We ran DD-RSH-CAM on monoclinic Ag2CO3 and found that its computed widest gap in the density of states around E_F is 3.145 eV and its computed energy of the lowest unoccupied state relative to the highest occupied state is 3.145 eV. When it is measured, the band gap is 2.5 eV (monoclinic).